First-principles data

- C8H12O4 (#2), at 4 GPa: r2SCAN+D3(BJ) longest O bond length in the first coordination shell 1.216 angstrom, change in cell volume -13.33 %